First-principles data

Crystal	Symmetry	Theory	Result
Zr8C5	R-3m	DFT-r2SCAN	intermediate-to-maximum principal plasma frequency ratio 1; solar absorption efficiency of a flat surface 51 %; visible light transmission (VLT) at 10 nm film thickness 37 %; −ε1/ε2 at 633 nm 0.00; optical reflectance for 633 nm light 45 %; difference in reflectivity between polarization directions at a wavelength of 633 nm 6 points
SrTa4O8	Pmm2	DFT-r2SCAN	intermediate-to-maximum principal plasma frequency ratio 0.84; solar absorption efficiency of a flat surface 71 %; −ε1/ε2 at 555 nm 0.00; optical reflectance for 555 nm light 15 %; difference in reflectivity between polarization directions at a wavelength of 555 nm 8 points
PbTlK	P4/nmm	DFT-r2SCAN	intermediate-to-maximum principal plasma frequency ratio 1; solar absorption efficiency of a flat surface 48 %; visible light transmission (VLT) at 10 nm film thickness 30 %; −ε1/ε2 at 300 nm 1.01; optical reflectance for 300 nm light 62 %; difference in reflectivity between polarization directions at a wavelength of 300 nm 3 points
Zr9Mg3C2N10	P31m	DFT-r2SCAN	intermediate-to-maximum principal plasma frequency ratio 1; solar absorption efficiency of a flat surface 62 %; visible light transmission (VLT) at 200 nm film thickness 1 %; −ε1/ε2 at 555 nm 0.00; optical reflectance for 555 nm light 25 %; difference in reflectivity between polarization directions at a wavelength of 555 nm 5 points
Ni8Mo	I4/mmm	r2SCAN+rVV10	intermediate-to-maximum principal plasma frequency ratio 0.89; solar absorption efficiency of a flat surface 29 %; visible light transmission (VLT) at 10 nm film thickness 12 %; −ε1/ε2 at 633 nm 0.45; optical reflectance for 633 nm light 72 %; difference in reflectivity between polarization directions at a wavelength of 633 nm 2 points